Ta2Nb (I4/mmm); r2SCAN meta-GGA; minimum tantalum–niobium bond distance d_min 2.85 Å
TaV2C (P6_3/mmc); r2SCAN meta-GGA; density ρ 9.62 g/cc; ΔE vs. competing phases 174 meV per atom; E_coh 6.55 eV/atom; DOS at E_F 1.04 per eV per atom
TaSbO4 (Cmc21); r2SCAN meta-GGA; hole mass parallel to the c-axis 0.90 m_0; effective mass of holes in the a direction 3.3 m_0; b-axis hole effective mass 7.5 m_0
Pb2FePaO8 (Cmmm); r2SCAN meta-GGA; calculated E_g (direct) 1.24 eV; calculated E_g^SOC 0.97 eV